CeB<sub>6</sub> in Pm-3m, no. 221 / r2SCANh / E<sub>form</sub> -0.63 eV/atom; vs expt.: formation enthalpy = -351.46 kJ/mol (298 K)
Ga<sub>4</sub>Rh<sub>5</sub>Zr in P4/mmm, no. 123 / r2SCAN / electric field gradient V<sub>zz</sub> at Zr -6.22 ×10²¹ V/m² / EFG asymmetry parameter η at the Zr site 0.00 / magnitude of e²qQ/h at the Zr site 26.5 MHz / highest-frequency Zr NQR line 7.94 MHz
Ti<sub>4</sub>ScSe<sub>8</sub> in C2, no. 5 / r2SCAN / net magnetization 0.00 μB per atom
CuGePS in R3m, no. 160 / r2SCAN+SOC (remark: The undoped crystal's own electrons and holes change the coefficient by 10 μV/K or more up to 10¹⁹ per cm³ at 300 K, up to 10²⁰ at 600 K and up to 10²⁰ at 900 K, and the second set's often at heavier doping and lower temperature too. Those values, of which some even have their sign reversed, hang on the gap, and on giving electrons and holes the same relaxation time. r2SCAN usually makes a gap too narrow. HSE06 gives these bands a gap of 0.63 eV) / relaxation-time-normalized electrical conductivity of the undoped crystal parallel to the a axis at 300 K 1.8 ×10¹⁸ per Ω m s / relaxation-time-normalized electrical conductivity of the undoped crystal parallel to the a axis at 600 K 7.2 ×10¹⁸ per Ω m s / relaxation-time-normalized electrical conductivity of the undoped crystal parallel to the a axis at 900 K 15 ×10¹⁸ per Ω m s / ratio of c-axis electrical conductivity to relaxation time at 300 K without doping 0.90 ×10¹⁸ per Ω m s / ratio of c-axis electrical conductivity to relaxation time at 600 K without doping 3.3 ×10¹⁸ per Ω m s / ratio of c-axis electrical conductivity to relaxation time at 900 K without doping 6.4 ×10¹⁸ per Ω m s
InIr<sub>5</sub>Sc<sub>2</sub>B<sub>2</sub> in P4/mbm, no. 127 / r2SCAN / E<sub>form</sub> -0.81 eV/atom
ordered Mg<sub>0.2</sub>Cd<sub>0.2</sub>Hg<sub>0.6</sub>Te in R3m, no. 160 / PBEsol / lowest zone-center optical phonon frequency (negative if imaginary) 15.97 cm⁻¹
Mg3Al2N4 in C2/c, at 600 K / r2SCAN / median MFP of heat-carrying phonons 15 nm / median speed of heat-carrying phonons 5.8 km/s / κ-weighted median phonon relaxation time 2.4 ps
AlRbBr<sub>6</sub> in P1, no. 1 / HSE06 (remark: doubtful) / harmonic average of the effective mass of holes over crystal directions 4.580 m_0